Calculated properties

[DFT-r2SCAN] monoclinic Au5Zn2 [C2/c, #15]: bulk modulus B_0 = 128 GPa
[DFT-r2SCAN] monoclinic lead zirconate titanate 50/50 [Cm, #8]: modulus of hydrostatic compression = 112 GPa; vs measured: PbZr0.5Ti0.5O3 (alloy): bulk modulus = 76 GPa (ceramic, sample possibly porous)
[DFT-r2SCAN] monoclinic Li4Co3Sn3Sb2O16 [Cm, #8], 121Sb Mössbauer parameters: site-averaged isomer shift δ_IS (rel. to InSb) = 7.10 mm/s
[DFT-r2SCAN] LaAs3 [C2/m]: per-atom electron population of the occupied La(5d) states = 2.0, per-atom electron population of the occupied La(4f) states = 0.2, band center ε_4f − E_F of occupied La states = -1.89 eV, per-atom electron population of the occupied As(4s) states = 1.6, band center ε_4s − E_F of occupied As states = -11.12 eV, per-atom electron population of the occupied As(4p) states = 3.3